Within HSE06 with spin–orbit coupling, electrons in LiH2C5O4 (P-1) (remark: The electrons are so heavy that they may hop rather than move in bands, which the calculation assumes) is found to have a thermopower at room temperature for a doping level of 1e+18 cm⁻³ of -720 μV/K, a thermopower at room temperature for a doping level of 1e+19 cm⁻³ of -522 μV/K, a thermopower at room temperature for a doping level of 1e+20 cm⁻³ of -324 μV/K and a thermopower at room temperature for a doping level of 1e+21 cm⁻³ of -127 μV/K.
Within r2SCAN with spin–orbit coupling, electrons in the conduction band of Ag2S2O7 (P-1) is found to have a thermopower at room temperature for a doping level of 1e+18 cm⁻³ of -405 μV/K, a thermopower at room temperature for a doping level of 1e+19 cm⁻³ of -215 μV/K and a thermopower at room temperature for a doping level of 1e+20 cm⁻³ of -69 μV/K.
Within r2SCAN with spin–orbit coupling, electrons in the conduction band of Zn5Te4Se (P3m1) (remark: The undoped crystal's own electrons and holes change the coefficient by 10 μV/K or more up to 10¹⁸ per cm³ at 900 K, and the second set's often at heavier doping and lower temperature too. Those values hang on the gap, and on giving electrons and holes the same relaxation time. r2SCAN usually makes a gap too narrow. HSE06 gives these bands a gap of 1.22 eV) is found to have a thermopower at room temperature for a doping level of 1e+18 cm⁻³ of -285 μV/K, a thermopower at room temperature for a doping level of 1e+19 cm⁻³ of -111 μV/K and a thermopower at room temperature for a doping level of 1e+20 cm⁻³ of -17 μV/K.
Electrons in the conduction band of GdFeO3-type BaZrS3 was studied in HSE06 with spin–orbit coupling, where its thermopower at room temperature for a doping level of 1e+18 cm⁻³ equals -483 μV/K, its thermopower at room temperature for a doping level of 1e+19 cm⁻³ equals -301 μV/K, its thermopower at room temperature for a doping level of 1e+20 cm⁻³ equals -159 μV/K and its thermopower at room temperature for a doping level of 1e+21 cm⁻³ equals -42 μV/K.
Electrons in the conduction band of InGa7N8 (Cm) was studied in r2SCAN with spin–orbit coupling, where its thermopower at room temperature for a doping level of 1e+18 cm⁻³ equals -265 μV/K, its thermopower at room temperature for a doping level of 1e+19 cm⁻³ equals -101 μV/K and its thermopower at room temperature for a doping level of 1e+20 cm⁻³ equals -27 μV/K.
Electrons in the conduction band of TlCu2TaS4 (Ama2) was studied in r2SCAN with spin–orbit coupling, where its thermopower at room temperature for a doping level of 1e+18 cm⁻³ equals -579 μV/K, its thermopower at room temperature for a doping level of 1e+19 cm⁻³ equals -382 μV/K, its thermopower at room temperature for a doping level of 1e+20 cm⁻³ equals -195 μV/K and its thermopower at room temperature for a doping level of 1e+21 cm⁻³ equals -76 μV/K.